{"formula": "NASICON-type RbTi₂(PO₄)₃", "case": "at T = 300 K", "xc": "r²SCAN", "lattice thermal conductivity (a) [W/(m K)]": 2.0, "lattice thermal conductivity (b) [W/(m K)]": 2.0, "lattice thermal conductivity (c) [W/(m K)]": 2.5}
{"formula": "N3 Ta1 V2", "sg": "P4/mmm, No. 123", "xc": "RPA@r²SCAN", "remark": "doubtful: it includes the strain energy of another functional's geometry", "formation energy [eV per atom]": -0.5}
{"formula": "C₆H₆AgClO₄", "sg": "Cmcm, No. 63", "xc": "r²SCAN+rVV10", "highest phonon frequency [cm-1]": 3201, "mean phonon frequency [cm-1]": 974, "Debye temperature of the mean phonon frequency [K]": 1869, "widest phonon gap [cm-1]": 1559, "zero point energy [meV/atom]": 181.2, "isochoric specific heat at 298 K [J/(g K)]": 0.689}
{"formula": "Ge2 In3 Ni1 Sr3", "sg": "P6̄2m, No. 189", "xc": "r²SCAN", "formation energy [eV per atom]": -0.5}
{"formula": "Ba1 Bi2 Pd2(100)", "sg": "P2₁/m, No. 11", "case": "Pd-terminated, with BaPdBi beneath", "xc": "r²SCAN+rVV10", "work function [eV]": 3.8}
{"formula": "CdIn2GeAs4", "sg": "I-42m", "case": "Al on Ge's site, in the growth that favours it most", "xc": "r²SCAN+rVV10 with HSE06 band edges", "formation energy with Fermi level in mid gap [eV]": 0.35}
{"formula": "Ba1 Se4 W1", "sg": "I4₁/amd, No. 141", "case": "(001) plane strained biaxially by -2%", "xc": "GGA-PBEsol", "lowest optical phonon at the zone centre (negative if imaginary) [cm⁻¹]": -32.63}
{"formula": "Au1 Mn1 O3", "sg": "P2₁/m, No. 11", "xc": "r²SCAN+U", "energy above hull [meV/atom]": 72, "density [g/cm³]": 7.65, "formation energy with spin-orbit coupling [eV/atom]": -1.127}
{"formula": "W3MoTe4Se4", "sg": "P3m1", "xc": "r²SCAN shifted to the HSE06 gap+SOC", "refractive index at 589 nm (across c)": 4.56, "refractive index at 589 nm (along c)": 3.64}
{"formula": "Ba1 N8 O1 Si6", "sg": "Imm2, No. 44", "xc": "r²SCAN", "lowest optical phonon at the zone centre (negative if imaginary) [cm⁻¹]": 76.09, "mean electronic relative permittivity": 3.973, "long-wavelength refractive index (mean over directions)": 1.993}
{"formula": "Mg1 Mn1 O2", "sg": "R3̄m, No. 166", "xc": "r²SCAN+U", "rms displacement along one axis at 298 K (Mg) [Å]": 0.068, "rms displacement along one axis at 298 K (Mn) [Å]": 0.071, "rms displacement along one axis at 298 K (O) [Å]": 0.070}
{"formula": "O12 Ru1 Yb6", "sg": "R3̄, No. 148", "xc": "r²SCAN", "states at Fermi level with spin-orbit coupling [per eV per atom]": 0.55}
{"formula": "ordered In₀.₇₅Al₀.₂₅As", "sg": "P4̄3m, No. 215", "case": "V_{As}, growth conditions giving the lowest defect formation energy", "xc": "r²SCAN+rVV10 with HSE06 band edges", "remark": "further charges may be stable", "formation energy with Fermi level at valence band top (charge +3) [eV]": 1.71, "formation energy with Fermi level at valence band top (charge +2) [eV]": 1.86, "formation energy with Fermi level at valence band top (charge +1) [eV]": 1.56, "formation energy with Fermi level at valence band top (charge 0) [eV]": 2.42, "formation energy with Fermi level at valence band top (charge -1) [eV]": 3.18, "formation energy with Fermi level at valence band top (charge -2) [eV]": 4.81}
{"formula": "Bi1 I1 Po1", "sg": "P3m1, No. 156", "xc": "r²SCAN+rVV10", "band centre from the valence band top (filled shells, I 5p) [eV]": -2.23}
{"formula": "Fe2 La1 N1 Si1", "sg": "Cmcm, No. 63", "xc": "r²SCAN", "elastic constant (C44) [GPa]": 82.5, "elastic constant (C55) [GPa]": 103, "elastic constant (C66) [GPa]": 85.8}
{"formula": "Ga1 I1 S1", "sg": "Pca2₁, No. 29", "xc": "derived from G0W0 from r²SCAN", "theoretical least direct gap by G0W0, before the exciton [eV]": 3.80}
{"formula": "Sc10Ga3Sb3", "sg": "P-62m", "xc": "r²SCAN+rVV10", "shear modulus [GPa]": 60, "Young's modulus [GPa]": 144}
{"formula": "Ti1 V6 W1", "sg": "Amm2, No. 38", "xc": "r²SCAN", "net magnetic moment [μB per atom]": 0.0}
{"formula": "ordered HgSe₀.₈Te₀.₂", "sg": "R3m, No. 160", "xc": "DFT-LDA", "volume [Å³ per atom]": 29}
{"formula": "rock-salt gadolinium monoarsenide", "xc": "HSE", "theoretical band gap [eV]": 0.0}
{"formula": "C2 F2 O4 Xe1", "sg": "C2/m, No. 12", "case": "(100) plane strained biaxially by -1.5%", "xc": "DFT-LDA", "theoretical band gap [eV]": 3.0}
{"formula": "Sc2Ag", "sg": "Cmcm", "xc": "r²SCAN", "resistivity times mean free path along worst axis [×10⁻¹⁶ Ω m²]": 17.1}
{"formula": "actinium(III) oxide", "sg": "P3̄m1, No. 164", "xc": "r²SCAN", "rms displacement along one axis at 298 K (Ac) [Å]": 0.076, "rms displacement along one axis at 298 K (O) [Å]": 0.103}
{"formula": "rhombohedral Pt₂Te₃(0001)/monoclinic Ni₃Sn₄(201̄) stack", "xc": "r²SCAN+rVV10", "work of separation [J/m²]": 0.93, "shortest distance across [Å]": 2.54, "contact potential [eV]": 0.20}
{"formula": "YSc₀.₂₅Ga₀.₇₅O₃/YLu₀.₂₅Sc₀.₇₅O₃ heterojunction on SrTiO₃(001)", "xc": "a dielectric-dependent hybrid+SOC", "remark": "this method failed a lab check: barrier for electrons", "electron barrier from the first layer into the second [eV]": 0.535}
{"formula": "O3 Sr1 Tc1(110)", "sg": "C2/m, No. 12", "case": "slab thickness = 10.4 Å", "xc": "GGA-PBEsol", "surface ionization energy [eV]": 3.7}
{"formula": "Ra3CaU2O9", "sg": "P-3m1", "xc": "r²SCAN+U", "energy above hull [meV/atom]": 0.0, "density [g/cm³]": 8.58}
{"formula": "F2 Ni1 S6", "sg": "C2/m, No. 12", "xc": "HSE", "electronic permittivity": 4.47, "refractive index": 2.11, "birefringence": 0.602, "reflectance below the gap": 0.128, "electronic polarisability [Å³ per formula unit]": 21.5}
{"formula": "Cs1 O4 Pa1 Rb1", "sg": "I4mm, No. 107", "xc": "r²SCAN", "states at Fermi level with spin-orbit coupling [per eV per atom]": 0.52}
{"formula": "N1 Zr6", "sg": "P3̄1m, No. 162", "xc": "r²SCAN", "resistivity times mean free path along worst axis [×10⁻¹⁶ Ω m²]": 24.7}
{"formula": "Br4 Pd1 Sr1", "sg": "I4̄m2, No. 119", "xc": "r²SCAN+rVV10 shifted to the HSE06 gap", "refractive index at long wavelengths": 1.96, "electronic permittivity": 3.85, "refractive index at 589 nm": 2.05, "birefringence at long wavelengths": 0.320, "birefringence at 589 nm": 0.398, "onset of direct absorption at 1 per μm [eV]": 2.81}
{"formula": "Hg1 Li1 Rb1 S2", "sg": "I4̄m2, No. 119", "xc": "r²SCAN+rVV10", "mean Bader basin volume (Rb) [Å³]": 27.6, "mean Bader basin volume (Li) [Å³]": 3.6, "mean Bader basin volume (Hg) [Å³]": 24.4, "mean Bader basin volume (S) [Å³]": 31.7}